Simulation summary

Mn₂O(PO₄) (C2/c, no. 15) by r2SCAN+U => unit-cell volume 369.3 Å³, number of formula units Z 4, volume per atom 11.54 Å³
ZnCd5Te6 (P31m) by Stillinger-Weber (force field) => unit cell volume (Z = 1) 395.8 Å³
VMoN₂ (P6̄m2, no. 187) by r2SCAN+D3(BJ)-ATM => volume of the unit cell 37.01 Å³, number of formula units Z 1
Zn₂MgAl₂ (I4/mmm, no. 139) by PET-MAD-S 1.6 (machine-learned potential) => unit cell volume (Z = 2) 174.8 Å³
antiperovskite Co3SnC (Pm-3m) by DFT (PBEsol) => volume of the unit cell (Z = 1) 54.51 Å³
KBaBi (Pnma, no. 62) by HSE06+D3 => cell volume (Z = 4) 476.0 Å³
LaHTeS (Pm, no. 6) by WC => unit cell volume 201.0 Å³, number of formula units Z 2
NiAuTe (P4/nmm, no. 129) by DFT-LDA => conventional cell volume 104.9 Å³, number of atoms in the cell 6